Simulation summary

1. Sc4NS (C2/m, No. 12): r2SCAN real part of the dielectric constant at a wavelength of 633 nm -1.8, Im(ε) at 633 nm 14